Simulation summary

rhombohedral PSe2 (R-3m) | r²SCAN+D3(BJ) | cell volume V (hexagonal axes, Z = 6) 382.4 Å³
Sr3Al8 (Immm) | r²SCAN | cell volume V 548.7 Å³ | number of formula units Z 2
LuYS3 (Pnma) | r²SCAN+rVV10 | cell volume V 449.0 Å³ | number of formula units Z 4 | volume per atom 22.45 Å³
MoAl2Cu (P4/mmm) | PET-OMat-S (machine-learned potential) | cell volume V 57.45 Å³ | number of atoms in the cell 4 | volume per atom 14.36 Å³
Hf2Ru3Sn (P-3m1) | r²SCAN | cell volume V (Z = 1) 99.46 Å³ | volume per atom 16.58 Å³
orthorhombic Sc2TiO5 (Cmcm) | r²SCAN+D3(BJ) | cell volume V (32 atoms) 396.4 Å³
monoclinic TaPt3S2Se6 (Pm) | PBE+D3(BJ) | cell volume V (Z = 1) 243.3 Å³
monoclinic BaHf2O5 (C2/m) | r²SCAN | cell volume V 2285 Å³ | number of atoms in the cell 160 | volume per atom 14.28 Å³
RbMn2P2H (I4mm) | r²SCAN | cell volume V 231.5 Å³ | number of formula units Z 2 | volume per atom 19.29 Å³
tetragonal VMn4B2P (I4/mcm) | r²SCAN | cell volume V 332.5 Å³ | number of formula units Z 4
RuCo4 (C2/m) | PET-OMat-S (machine-learned potential) | cell volume V 115.1 Å³ | number of formula units Z 2
Ta3W2CN4 (P3m1) | PBEsol | cell volume V 104.7 Å³ | number of formula units Z 1
orthorhombic Na2InBr3 (Immm) | vdW-DF-cx | cell volume V 358.1 Å³ | number of formula units Z 2
cubic ScRu2 (Fd-3m) | r²SCAN | cell volume V 388.1 Å³ | number of atoms in the cell 24 | volume per atom 16.17 Å³
hexagonal K2Ag2SeTe (P-6m2) | AM05 | cell volume V 173.5 Å³ | number of formula units Z 1
hexagonal Hf3Rh2AuAl3 (P-62m) | r²SCAN | cell volume V 154.7 Å³ | number of formula units Z 1 | volume per atom 17.19 Å³
GaBiO4 (P3121) | PBE | cell volume V 303.5 Å³ | number of atoms in the cell 18
triclinic Mg4IrSn (P-1) | r²SCAN | cell volume V 263.5 Å³ | number of formula units Z 2 | volume per atom 21.96 Å³
orthorhombic MoGaB4 (Immm) | HSE06 | cell volume V 106.6 Å³ | number of atoms in the cell 12
tetragonal EuIr2Sb2 (I4/mmm) | SevenNet-l3i5 (machine-learned potential) | cell volume V (10 atoms) 229.0 Å³
hexagonal caesium magnesium bromide (CsMgBr3) (P63/mmc) | HSE06 | cell volume V (10 atoms) 344.5 Å³
RuRh (Pmma) | r²SCAN | cell volume V (Z = 2) 54.59 Å³
monoclinic SbBN2 (C2/m) | rVV10 | cell volume V 225.2 Å³ | number of formula units Z 4
monoclinic Na3Pu2Cl8 (C2/m) | r²SCAN+rVV10 | cell volume V (Z = 2) 712.1 Å³